First-principles data

Within r2SCAN+rVV10, hexagonal Pd2Si (10-10)/tetragonal Y2Ge2O7 (100) is found to have a shortest interatomic distance across the interface of 1.61 Å and a dipole potential step across the interface of -0.75 eV.
hexagonal Sr (0001)/tetragonal Bi2O2Se (103) was studied in r2SCAN+rVV10, where its shortest interatomic distance across the interface equals 2.32 Å.
Within r2SCAN+rVV10, β-PbF2 (111)/cubic C (111) is found to have a shortest interatomic distance across the interface of 1.46 Å.
Within r2SCAN+rVV10, cubic VN (100)/hexagonal CuScO2 (10-10) is found to have a shortest interatomic distance across the interface of 2.09 Å and a dipole potential step across the interface of 0.02 eV.
Within r2SCAN+rVV10, α-Pt2Si (100)/cubic GeTe (100) is found to have a shortest interatomic distance across the interface of 2.46 Å and a dipole potential step across the interface of 0.86 eV.
hexagonal NbN (10-10)/cubic GeTe (100) was studied in r2SCAN+rVV10, where its shortest interatomic distance across the interface equals 2.04 Å and its dipole potential step across the interface equals 0.808 eV.
Within r2SCAN+rVV10, rhombohedral BiAlO3 (11-20)/tetragonal CuAlS2 (110) is found to have a shortest interatomic distance across the interface of 1.74 Å.
cubic Si (111)/wurtzite-stannite Cu2MgSiSe4 (010) was studied in r2SCAN+rVV10, where its shortest interatomic distance across the interface equals 2.26 Å.
Within r2SCAN+rVV10, trigonal SiO2 (10-10)/orthorhombic BaPdS2 (110) is found to have a shortest interatomic distance across the interface of 2.15 Å.
monoclinic NbTe2 (10-1)/cubic Dy2O3 (110) was studied in r2SCAN+rVV10, where its shortest interatomic distance across the interface equals 1.83 Å and its dipole potential step across the interface equals 1.01 eV.
cubic LaSe (100)/rhombohedral Sb2Te3 (0001) was studied in r2SCAN+rVV10, where its shortest interatomic distance across the interface equals 3.23 Å and its dipole potential step across the interface equals -1.84 eV.
Within r2SCAN+rVV10, tetragonal NbAs (001)/tetragonal Zr3GeO8 (001) is found to have a shortest interatomic distance across the interface of 2.20 Å.
orthorhombic CrB (010)/TaN (11-20) (P-62m) was studied in r2SCAN+rVV10, where its shortest interatomic distance across the interface equals 2.05 Å.
Within r2SCAN+rVV10, tetragonal CuAl2 (110)/trigonal SrZn2As2 (0001) is found to have a shortest interatomic distance across the interface of 2.46 Å and a dipole potential step across the interface of 0.07 eV.
P63/mmc Co(0001) on Fm-3m Na2Te(111) was studied in r2SCAN+rVV10, where its shortest interatomic distance across the interface equals 2.80 Å and its dipole potential step across the interface equals 3.26 eV.
Within r2SCAN+rVV10, D03 LaMg3 (100)/tetragonal SrMoO4 (001) is found to have a shortest interatomic distance across the interface of 2.37 Å and a dipole potential step across the interface of -0.260 eV.
Within r2SCAN+rVV10, A15 Cr3Si (111)/monoclinic CaGa4O7 (100) is found to have a shortest interatomic distance across the interface of 1.85 Å and a dipole potential step across the interface of -0.36 eV.
Within r2SCAN+rVV10, P63/mmc Ta3AlC2(0001) on R-3 La4Ti3O12(0001) is found to have a shortest interatomic distance across the interface of 1.81 Å and a dipole potential step across the interface of 2.34 eV.
orthorhombic Co2Si (100)/monoclinic BiO2 (111) was studied in r2SCAN+rVV10, where its shortest interatomic distance across the interface equals 1.64 Å and its dipole potential step across the interface equals -1.56 eV.
tetragonal TaAs (101)/tetragonal ScPO4 (100) was studied in r2SCAN+rVV10, where its shortest interatomic distance across the interface equals 2.19 Å and its dipole potential step across the interface equals 0.25 eV.
Within r2SCAN+rVV10, P41212 SiO2(001) on F-43m ZnS(100) is found to have a shortest interatomic distance across the interface of 1.85 Å.
F-43m CuBr(100) on F-43m AlAs(100), fit 2 was studied in r2SCAN+rVV10, where its shortest interatomic distance across the interface equals 2.28 Å.
Within r2SCAN+rVV10, body-centered tetragonal In (001)/cubic MgS (100) is found to have a shortest interatomic distance across the interface of 3.37 Å and a dipole potential step across the interface of 0.268 eV.
WC-type MoP (10-10)/cubic PbSe (100) was studied in r2SCAN+rVV10, where its shortest interatomic distance across the interface equals 2.45 Å.